Calculations on monoclinic Ba₂GaSbO (space group P2₁/m) with r2SCAN+rVV10 yield an electric field gradient Vzz at Ga of -10.2 ×10²¹ V/m², an EFG asymmetry parameter η at the Ga site of 0.22, a Ga NQCC (absolute value) of 42.1 MHz, a Ga NQR frequency ν_NQR (highest line) of 21.2 MHz, an electric field gradient Vzz at Sb of -17.1 ×10²¹ V/m² and an EFG asymmetry parameter η at the Sb site of 0.37.

Calculations on 1L-BiOI in contact with NiAl(110) with r2SCAN+rVV10 with HSE06 band edges (remark: this method failed a lab check: a barrier's change between two contacts, against spectra) yield a p-type Schottky barrier of 2.24 eV.

With r²SCAN, we obtain for rhombohedral ScBr₃ (space group R-3c) a mass density of 4.05 g cm⁻³, an energy relative to competing phases of 84 meV atom⁻¹ and an atomization energy per atom of 3.89 eV atom⁻¹. When ScBr3 (R-3) is measured, the density is 3.93 g/cm³ and the cohesive energy is 3.68 eV per atom (heats of formation).

Calculations on monoclinic Nd₂HgO₄ (space group C2/m) with r²SCAN yield a m* of holes at 3° from the a-axis of 2.9 m0, a b-axis hole effective mass of 4.9 m0 and a valence-band hole effective mass at an angle of 3° to the reciprocal axis c* of 9.5 m0.

With r2SCAN+rVV10, we obtain for SrPd₂(100) (Fd-3m) on Cu₆Sn₅(001) (C2/c) an interface separation energy of 2.36 J/m^2, a shortest interfacial contact distance of 2.43 angstrom and a contact potential difference Φ(SrPd₂) − Φ(Cu₆Sn₅) of -0.63 eV.

Calculations on monoclinic Ta₂Fe₂MoNi (space group C2/m) with GGA-PBEsol yield a total magnetic moment per atom of 0.1 μB/atom.

Calculations on monoclinic Co₂Nb₂O₇ (space group C2/m) with r2SCAN+U yield an electric field gradient Vzz at Co of 5.58 ×10²¹ V/m², an EFG asymmetry parameter η at the Co site of 0.13, a Co NQCC (absolute value) of 56.6 MHz, a Co NQR frequency ν_NQR (highest line) of 12.1 MHz, an electric field gradient Vzz at Nb of 3.76 ×10²¹ V/m² and an EFG asymmetry parameter η at the Nb site of 0.50.

With r2SCAN+rVV10, we obtain for monoclinic C₇H₇ClCuNO (space group P2₁/c) an electric field gradient Vzz at Cl of -7.06 ×10²¹ V/m², an EFG asymmetry parameter η at the Cl site of 0.44, a Cl NQCC (absolute value) of 13.9 MHz and a Cl NQR frequency ν_NQR (highest line) of 7.19 MHz.

Calculations on tetragonal Be₂STe (space group I-42d) with GGA-PBEsol yield a static dielectric constant κ of 8.

With r2SCAN+rVV10, we obtain for a-Ge-Se-Si (34 at.% Se and 22 at.% Si, balance Ge) (remark: a learned potential made the glass; this method failed its lab check; its conductivities tend to be low) an Allen–Feldman thermal conductivity κAF at room temperature of 0.250 W/m·K and a thermal diffusivity α at room temperature of 0.163 mm²/s.

With HSE, we obtain for N substituting for C (N_{C}) (site 4 of 4) in monoclinic Hf₅Ta₂C₇ (space group C2/m) (substituted fraction x = 1/21) an energy of substitution of -1.8 eV.

Calculations on tetragonal Sc₃Ni₂Ag (space group P4/mmm) ((100) in-plane biaxial strain of -1.2%) with GGA-PBEsol yield an atomic volume of 16 Å3/atom.

Calculations on hexagonal Fe₃GaAs (space group P-6m2) with r²SCAN yield an ωp of 4.24 eV, an rms band velocity at the Fermi level of 4.37 ×10⁵ m/s, a ρλ of 15.1 ×10⁻¹⁶ Ω m², a smallest principal plasma frequency of 4.12 eV, an ωp,max of 4.46 eV and a ρλ product along the best axis of 14.2 ×10⁻¹⁶ Ω m².

Calculations on conduction electrons in cubic Lu₃TlC (space group Pm-3m) with HSE06+SOC yield a Seebeck coefficient (1e+18 cm⁻³ doping, 900 K) of -40 μV/K, a Seebeck coefficient (1e+19 cm⁻³ doping, 900 K) of -43 μV/K, a Seebeck coefficient (1e+20 cm⁻³ doping, 900 K) of -66 μV/K and a Seebeck coefficient (1e+21 cm⁻³ doping, 900 K) of -67 μV/K.

With r2SCAN+rVV10, we obtain for ZnInGaS4 (space group P21/m) a bulk modulus K of 48 GPa.

Calculations on Ti₂AlN(0001) (P6₃/mmc) on SnO₂(100) (P4₂/mnm) with r2SCAN+rVV10 (remark: this method failed a lab check: work of separation) yield an interface separation energy of 5.21 J/m^2.